Au3Pb [#221] by r2SCAN => cell volume V (4 atoms) 81.48 Å³, volume per atom 20.37 Å³
KYIn2Cl6 [#146] by r2SCANh => cell volume V (hexagonal axes) 976.5 Å³, number of atoms in the cell 30, volume per atom 32.55 Å³
CdAlF5 [#71] by PET-MAD-S 1.6 (machine-learned potential) => cell volume V 183.0 Å³, number of atoms in the cell 14
C3Si [#115] by GFN1-xTB (tight binding) => cell volume V 32.83 Å³, number of atoms in the cell 4, volume per atom 8.207 Å³
Sc3Pb7 [#65] by PBEsol => cell volume V 514.5 Å³, number of formula units Z 2
Cu5AlO3S [P-3m1] by r2SCAN+rVV10 => cell volume V (Z = 4) 501.2 Å³
Mn2Ni2GeSi [Pmc21] by r2SCAN => cell volume V 150.8 Å³, number of formula units Z 2, volume per atom 12.57 Å³
Hf3Rh4Ni [#123] by r2SCAN => cell volume V 126.8 Å³, number of atoms in the cell 8